trigonal TiRuPt2Si5 [P3m1] | GGA-PBEsol | cell volume V (Z = 1) 142.6 Å³
monoclinic FeCuTi4Si4 [Cm] | r²SCAN | volume of the conventional unit cell 280.7 Å³ | number of formula units Z 2
orthorhombic Ba3SnBr2 [Immm] | r²SCAN | unit cell volume (Z = 2) 501.2 Å³
In2Cu [Fm-3m] | MS2 | volume of the unit cell 242.0 Å³ | number of atoms in the cell 12 | volume per atom 20.17 Å³
tetragonal Ti2FeCoRh2Al2 [P-4m2] | r²SCAN | unit cell volume (8 atoms) 105.2 Å³
NaCaSbTe3 [Imm2] | r²SCAN+rVV10 | unit cell volume (12 atoms) 374.6 Å³ | volume per atom 31.22 Å³
orthorhombic MgCd3SeTeS2 [Amm2] | r²SCAN | unit cell volume 447.0 Å³ | number of formula units Z 2 | volume per atom 27.94 Å³
orthorhombic Sc2TaNbAg4 [Pmm2] | GGA-PBEsol | cell volume 141.5 Å³ | number of atoms in the cell 8
monoclinic RbBaMoSCl4 [C2/m] | r²SCAN+U+rVV10 | conventional cell volume 851.5 Å³ | number of formula units Z 4
orthorhombic Ba2LuNi3O7 [Pmmm] | PBE+U | volume of the conventional unit cell 174.1 Å³ | number of formula units Z 1
monoclinic AlPN2 [C2/m] | DFT-LDA | volume of the unit cell (16 atoms) 192.4 Å³
orthorhombic Na2PtS2 [Immm] | optPBE-vdW | conventional cell volume (Z = 2) 203.1 Å³
wurtzite zinc telluride [P6_3mc] | r²SCAN | unit cell volume 114.3 Å³ | number of formula units Z 2
orthorhombic VMoSi2 [Pmm2] | GGA-PBEsol | unit cell volume (Z = 1) 54.60 Å³ | volume per atom 13.65 Å³
orthorhombic GeTaCSn [Pmm2] | GGA-PBE | unit cell volume (Z = 1) 79.85 Å³
triclinic Ca3Ag8BeV16O48 [P1] | GGA-PBEsol | cell volume V (76 atoms) 1041 Å³
hexagonal YInCO [P6_3mc] | GGA-PBEsol | unit cell volume 123.1 Å³ | number of formula units Z 2 | volume per atom 15.39 Å³
MgZnGeSiP4 [I-4] | PBEsol+U | unit-cell volume 323.5 Å³ | number of formula units Z 2
cubic BaSrAlNbO6 [F-43m] | r²SCAN | unit cell volume 490.4 Å³ | number of formula units Z 4
Au2Bi [Fd-3m] | GGA-PBE | unit cell volume 526.5 Å³ | number of formula units Z 8
Co [Fm-3m] | GGA-PBE | volume of the conventional unit cell 43.49 Å³ | number of atoms in the cell 4 | volume per atom 10.87 Å³
W4S3Se5 [Pm] | PET-MAD-S 1.6+D3(BJ) (machine-learned potential) | unit cell volume 236.2 Å³ | number of formula units Z 1 | volume per atom 19.68 Å³
orthorhombic TiSn2SiO8 [Cmm2] | MACE-MPA-0 (machine-learned potential) | unit-cell volume (Z = 2) 259.5 Å³ | volume per atom 10.81 Å³
trigonal Rb4Hf5O12 [P-3] | r²SCAN+rVV10 | unit cell volume (21 atoms) 331.2 Å³ | volume per atom 15.77 Å³
tetragonal Sr2CdAlBi4 [I-4m2] | CHGNet 0.3.0 (machine-learned potential) (remark: doubtful: it relaxed to a cell whose proportions differ from the given one's by over 8%) | unit cell volume (16 atoms) 508.9 Å³
Nb3Co3GeSi2 [P-6] | DFT-LDA | cell volume V (9 atoms) 117.4 Å³
CaAl2ThO6 [R32] | r²SCAN | unit cell volume (hexagonal axes, Z = 3) 312.9 Å³ | volume per atom 10.43 Å³
monoclinic SbTe3Se2 [Pm] | PET-OMAD-S (machine-learned potential) | unit cell volume (6 atoms) 168.5 Å³
ScSiTe3 [P-31m] | r²SCAN+rVV10 | unit cell volume (10 atoms) 305.9 Å³
gamma-lithium metaborate | r²SCAN | cell volume (Z = 4) 114.1 Å³
tetragonal BaNi2As2 | DFT-LDA | unit cell volume (Z = 2) 187.6 Å³
tetragonal NaCuC2 [P4/mmm] | SevenNet-l3i5 (machine-learned potential) | unit cell volume (4 atoms) 69.07 Å³